Calculated properties

Q: What does HSE06+D3 give for a two-dimensional structure of CaMgSbI (two layers, turned 180°, I over I)?
A: The calculated bandgap is 2.1 eV.

Q: What does r2SCAN meta-GGA give for LaCrO4 (I4_1/a, no. 88) (no spin)?
A: The calculated bandgap is 0.0 eV.

Task: estimate the evGW0 result for rock-salt CaO (Fm-3m, no. 225) (on the r2SCAN structure).
Answer: calculated bandgap 6.8 eV
Measurements on CaO (Fm-3m) find a band gap of 6.9 eV (rocksalt).

Q: What does v2-sregTM give for Fe5Si (P-3m1, no. 164) (+1% biaxial strain in the (0001) plane)?
A: The calculated bandgap is 0.0 eV.

Q: What does evGW0 give for NaBaP3O9 (P2_12_12_1, no. 19) (on the r2SCAN structure)?
A: The calculated bandgap is 9.7 eV.

Q: What does HSE06 hybrid DFT give for BaMg3Se4 (P6_3/mmc, no. 194)?
A: The calculated bandgap is 2.5 eV.

Task: estimate the HSE06 hybrid DFT result for Sc2S2Te (R3m, no. 160).
Answer: calculated bandgap 0.7 eV

Task: estimate the HISS result for Ir2NiO6 (P4_2/mnm, no. 136).
Answer: calculated bandgap 0.0 eV